Computed values

compound	space group	method	result
Al2Ru3Mo	#65	PBEsol	unit cell volume 326.6 Å³; number of atoms in the cell 24; volume per atom 13.61 Å³
InCd2NaSe4	#121	PET-MAD-S 1.6 (machine-learned potential)	unit cell volume 473.5 Å³; number of formula units Z 2
hexagonal close-packed Ni	-	MEAM (force field)	unit cell volume 21.86 Å³; number of atoms in the cell 2
CsCl-type CdGd	-	SevenNet-l3i5 (machine-learned potential)	unit cell volume (2 atoms) 54.61 Å³